DFT results

r2SCAN+rVV10 gives trigonal Cm2SiAt2 in P-3m1 a R at λ = 450 nm of 23 %, a R at λ = 550 nm of 25 %, a R at λ = 633 nm of 23 % and a R at λ = 650 nm of 23 %. HSE06+SOC gives the InxGa1−xP (x = 0.8125)/InP heterojunction grown on InP(110) a conduction band offset ΔE_c (positive if lower in In0.8125Ga0.1875P) of 0.024 eV, a valence band offset ΔE_v (positive if lower in InP) of 0.051 eV, a calculated energy gap of In0.8125Ga0.1875P of 1.310 eV and a calculated energy gap of InP of 1.384 eV. r²SCAN predicts that orthorhombic BaCu2Se2 has a conduction-band Fröhlich electron–phonon coupling constant of 0.679, a polaronic binding energy of a conduction electron of 13 meV, an electron effective mass including polaronic renormalisation of 0.25 mₑ, a Fröhlich α (holes) of 1.11, a hole-polaron binding energy E_b of 21 meV and a h⁺ polaron eff. mass of 0.62 mₑ. HSE gives a (11-20) slab of hexagonal ordered Mg2PtIn0.5Al0.5 in P-6m2 (9.0 Å film) a workfunction of 4.18 eV.